Compound	Space group	Theory	Result
orthorhombic YFeO3	Pnma	r²SCAN	conventional cell volume (Z = 4) 224.2 Å³
ordered Cd0.8Hg0.2Te0.3S0.1Se0.6	Pm, No. 6	Stillinger-Weber (force field)	cell volume (20 atoms) 585.2 Å³
lithium aluminum disulfide (LiAlS2)	R-3m, No. 166	GGA-PBEsol	cell volume (hexagonal axes) 230.8 Å³; number of atoms in the cell 12; volume per atom 19.23 Å³
Au3In4Sn2	P3m1	TPSS	volume of the unit cell (9 atoms) 220.6 Å³
Ag1 I3	R-3m, No. 166	GGA-PBEsol	volume of the unit cell (hexagonal axes) 451.4 Å³; number of formula units Z 3
antifluorite rubidium telluride	-	GGA-PBEsol	unit cell volume (12 atoms) 601.1 Å³
Nb1 P1 Se4	Cmmm, No. 65	AM05	unit cell volume (12 atoms) 271.1 Å³
Nb12 O29	C2/m, No. 12	r²SCAN	volume of the unit cell (Z = 2) 1154 Å³
Al1 Ga1 N1 P1	R3m, No. 160	GGA-PBEsol	unit cell volume (hexagonal axes) 180.9 Å³; number of atoms in the cell 12
Pt1 Ti1 Zn2	Fm-3m, No. 225	r²SCAN	cell volume 229.5 Å³; number of atoms in the cell 16
ThRhSb	F-43m	MACE-MPA-0 (machine-learned potential)	unit-cell volume (Z = 4) 299.1 Å³
TaNb3Ru12	Im-3m	r²SCAN	unit cell volume 464.2 Å³; number of formula units Z 2